Simulation summary

| Crystal | Symmetry | Case | Method | Result |
|---|---|---|---|---|
| aragonite-type europous carbonate | - | Mössbauer hyperfine parameters of 151Eu | DFT (r2SCAN) | europium isomer shift referenced to EuF3 -14.6 mm/s; Mössbauer quadrupole coupling of europium 3.31 mm/s; main component Vzz of the EFG tensor at Eu 2.64 ×10²¹ V/m²; ηQ(Eu) 0.14 |
| perovskite-type EuRh3B | - | Mössbauer hyperfine parameters of 151Eu | DFT (r2SCAN) | europium isomer shift referenced to EuF3 0.5 mm/s; Mössbauer quadrupole coupling of europium 0.00 mm/s |
| TlEuW2O8 | C2/c | 151Eu Mössbauer spectrum | DFT (r2SCAN) | europium isomer shift referenced to EuF3 1.8 mm/s |